In2 O3 [R-3, no. 148] by r2SCAN+rVV10 -> volume of the unit cell (hexagonal axes) 399.5 Å³, number of atoms in the cell 30